Calculated properties

## rhombohedral Ba4NiOs2O12 (space group R-3m, #166)
r²SCAN+U results
net moment: 0.2 μB per atom

## FePdSb (space group P4/nmm)
GGA-PBEsol results
net moment: 0.8 μB per atom

## trigonal Hg5Te4Se (space group P3m1, #156)
r²SCAN+rVV10 results
net moment: 0.0 μB per atom

## rhombohedral ScTi6Sn4 (space group R-3m, #166)
r²SCAN results
net moment: 0.6 μB per atom

## rhombohedral NiF3 (space group R-3c, #167)
HISS results
net moment: 0.2 μB per atom

## tetragonal VCo2Rh (space group P4/mmm, #123)
r²SCAN results
net moment: 0.5 μB per atom

## orthorhombic Sr2Mo2O5 (space group Cmmm, #65)
r²SCAN results
net moment: 0.0 μB per atom

## beta-Al2Te3 (space group P21/c)
r²SCAN+rVV10 results
net moment: 0.0 μB per atom

## RuI3Cl (space group Cmcm)
r²SCAN+rVV10 results
net moment: 0.0 μB per atom

## hexagonal Ta3AsS6 (space group P6_3/mcm, #193)
GGA-PBEsol results
net moment: 0.0 μB per atom

## FeNi6Zn (space group P4/mmm)
r²SCAN results
net moment: 0.8 μB per atom

## double perovskite La2CoTiO6
r²SCAN+U results
net moment: 0.0 μB per atom

## Fe2PtAl (space group F-43m)
r²SCAN results
net moment: 1.3 μB per atom

## monoclinic ThZr5N5 (space group C2/m, #12)
r²SCAN results
net moment: 0.0 μB per atom

## Ir3Pt2Sn4Bi2 (space group P-3m1)
r²SCAN results
net moment: 0.0 μB per atom

## FeAlF6 (space group P-31c)
r²SCAN+U results
net moment: 0.0 μB per atom

## tetragonal Pb2ZrTiO6 (space group P4mm, #99)
r²SCAN results
net moment: 0.0 μB per atom

## tetragonal Co2PtPd (space group P4/nmm, #129)
HISS results
net moment: 1.2 μB per atom

## tetragonal VCo5Cu2 (space group I4/mmm, #139)
GGA-PBEsol results
remark: doubtful
net moment: 0.6 μB per atom

## Ni3Tl2S2 (space group R-3m)
r²SCAN results
net moment: 0.1 μB per atom

## tetragonal TiCoPt6 (space group P4/mmm, #123)
r²SCAN results
net moment: 0.4 μB per atom

## rhombohedral Co2Fe3W(PO4)6 (space group R3, #146)
r²SCAN+U results
net moment: 0.1 μB per atom

## tetragonal IrCo2Pt (space group P4/nmm, #129), (100) surface plane, 3.7 Å thick layer
PBEsol+SOC results
net moment: 1.1 μB per atom

## tetragonal Cs2MoOCl5 (space group I4mm, #107), (100) surface plane, 10.7 Å thick layer
HSE results
net moment: 0.1 μB per atom